## Pb3(PO4)2 (C2/c)
HSE06 results
net magnetic moment: 0.00 μB per formula unit

## PtGa (Pnma)
r2SCAN results
magnetic moment: 0.00 μB per formula unit